According to r2SCAN+rVV10, Rb₂Cr₂GeSe₆ (C2/m) has a calculated energy band gap of 1.0 eV.
According to TPSSh, GaAlB2N4 (Cm) (-0.8% biaxial strain in the (100) plane) has a calculated energy band gap of 4.7 eV.
At the HSE06 level, B₃P₃N₈ (Cc) (NM calculation) shows a calculated energy band gap of 5.0 eV.
According to HSE06, schuetteite (Hg₃O₂(SO₄)) (P3₁21) has a calculated energy band gap of 2.2 eV.